According to r2SCAN+rVV10, Pt21As8 in Fm-3m has a unit cell volume (116 atoms) of 1858 Å³. According to MACE-MPA-0 (machine-learned potential), delafossite CuTaN₂ in R3̄m has a unit cell volume (hexagonal axes, 12 atoms) of 152.8 Å³. According to HSE06, MgScIr₄ in F4̄3m has a unit cell volume of 391.6 Å³, a number of formula units Z of 4 and a volume per atom of 16.31 Å³. At the revPBE+D3 level, CTGS (Ca₃Ga₃TaSi₂O₁₄) shows a unit cell volume of 286.6 Å³ and a number of atoms in the cell of 23. According to RPBE, cubic Sr2Si in Fm-3m has a unit cell volume (12 atoms) of 461.4 Å³. At the r²SCAN level, MgZn₂Sb₂ in P3̄m1 shows a unit cell volume (Z = 1) of 117.2 Å³. At the PET-OMAD-S (machine-learned potential) level, NbRe₂ in P3̄m1 shows a unit cell volume (Z = 1) of 46.34 Å³. According to PBE+D3(BJ), Hf3ZrSe8 in C2/m has a unit cell volume (24 atoms) of 582.3 Å³ and a volume per atom of 24.26 Å³. According to r²SCAN, Li2BeO2 in I-42d has a unit cell volume of 154.6 Å³, a number of formula units Z of 4 and a volume per atom of 7.730 Å³. At the r2SCAN+U level, Sr₂NiNbO₆ in C2/m shows a unit cell volume (20 atoms) of 241.8 Å³ and a volume per atom of 12.09 Å³. At the r²SCAN level, SrPdGe₂ in Cmcm shows a unit cell volume (Z = 4) of 347.7 Å³. According to r2SCAN+U, CsFeGeO₄ in Cc has a unit cell volume (Z = 4) of 512.1 Å³. According to r²SCAN, Ge4S3Se in C2/m has a unit cell volume of 323.4 Å³ and a number of atoms in the cell of 16. At the PBEsol level, CaPb₄S₅ in Immm shows a unit cell volume (Z = 2) of 503.1 Å³ and a volume per atom of 25.15 Å³. At the LDA level, CsKPdH₂ in I4mm shows a unit cell volume (10 atoms) of 217.6 Å³ and a volume per atom of 21.76 Å³. At the PBEsol level, Pb₂Se₃ in C2/c shows a unit cell volume of 540.1 Å³, a number of formula units Z of 4 and a volume per atom of 27.00 Å³. At the r²SCAN level, YZrCu in Cmcm shows a unit cell volume (Z = 4) of 261.4 Å³. According to r²SCAN, Ra₃OsO₇ in P4/mbm has a unit cell volume of 373.3 Å³ and a number of atoms in the cell of 22. At the HSEsol level, Sc₂OsPd in P4/mmm shows a unit cell volume of 66.58 Å³ and a number of formula units Z of 1. At the SevenNet-0 (machine-learned potential) level, CoIn2 in P4/mmm shows a unit cell volume of 59.19 Å³ and a number of atoms in the cell of 3. At the r2SCAN+rVV10 level, InGaPSb in Cm shows a unit cell volume (16 atoms) of 431.1 Å³. At the revPBE level, Y₂O₃ in P6/mmm shows a unit cell volume (Z = 1) of 95.14 Å³. At the r²SCAN level, Cu₂Ag₂Au₃ in Cmmm shows a unit cell volume (14 atoms) of 224.1 Å³. According to PBE, VO(SO₄) in P4/n has a unit cell volume of 197.7 Å³ and a number of atoms in the cell of 14. According to r²SCAN, AlCdInO₄ in R3m has a unit cell volume (hexagonal axes, 21 atoms) of 258.1 Å³ and a volume per atom of 12.29 Å³. At the r²SCAN level, LaCuSi in P6̄m2 shows a unit cell volume of 64.29 Å³ and a number of formula units Z of 1. At the LDA level, NaRhSe₂ in R3̄m shows a unit cell volume (hexagonal axes) of 235.9 Å³ and a number of formula units Z of 3. At the r²SCAN level, Ca₃B₇C₁₃ in Pmm2 shows a unit cell volume of 265.7 Å³, a number of atoms in the cell of 23 and a volume per atom of 11.55 Å³. At the HSE06 level, CaIn₂O₄ in Cmcm shows a unit cell volume (28 atoms) of 353.2 Å³. According to r²SCAN, FeZrS in F-43m has a unit cell volume (12 atoms) of 179.3 Å³. According to optB86b-vdW, ZrWSe2Te2 in P2/m has a unit cell volume of 148.0 Å³ and a number of atoms in the cell of 6. According to AM05, YInCO in P6₃mc has a unit cell volume (8 atoms) of 123.0 Å³.